Simulation summary

Q: What does DFT (r2SCAN) give for epsilon-Ag3Sn?
A: The unit cell volume (Z = 2) is 150.5 Å³ and the volume per atom is 18.81 Å³.

Task: estimate the r2SCAN+rVV10 result for rhombohedral NaGe3O [R-3m].
Answer: unit cell volume (hexagonal axes) 567.9 Å³, number of atoms in the cell 30 and volume per atom 18.93 Å³

Task: estimate the SevenNet-l3i5+D3(BJ) (machine-learned potential) result for cubic ceria.
Answer: unit cell volume (Z = 4) 160.3 Å³

Task: estimate the r2SCAN+SOC result for cubic SnGe [F-43m].
Answer: unit cell volume 230.3 Å³ and number of formula units Z 4

Task: estimate the DFT (r2SCAN) result for rhombohedral Sc3TiC2 [R-3m].
Answer: unit cell volume (hexagonal axes, Z = 6) 592.6 Å³ and volume per atom 16.46 Å³

Q: What does DFT (PBEsol) give for hexagonal ordered Hf0.5Zr0.5N [P-6m2]?
A: The unit cell volume (4 atoms) is 46.27 Å³ and the volume per atom is 11.57 Å³.

Task: estimate the r2SCAN+U result for Li4FeRhO6 [C2].
Answer: unit cell volume (24 atoms) 210.2 Å³

Q: What does DFT (PBEsol) give for MgMoMn2B4 [Pmmm]?
A: The unit cell volume (8 atoms) is 75.93 Å³.

Q: What does hybrid DFT (HSE06) give for Zn2SSe [P-4m2]?
A: The unit cell volume is 172.1 Å³, the number of formula units Z is 2 and the volume per atom is 21.51 Å³.

Task: estimate the r2SCAN+rVV10 result for orthorhombic Ca4AlGa3O10 [Fmm2].
Answer: unit cell volume (72 atoms) 860.6 Å³ and volume per atom 11.95 Å³

Q: What does DFT (r2SCAN) give for cubic LiCu3ZrSe4 [P-43m]?
A: The unit cell volume is 196.4 Å³, the number of atoms in the cell is 9 and the volume per atom is 21.82 Å³.

Q: What does DFT (PBEsol) give for zinc-blende ZnS [F-43m]?
A: The unit cell volume is 153.7 Å³ and the number of atoms in the cell is 8.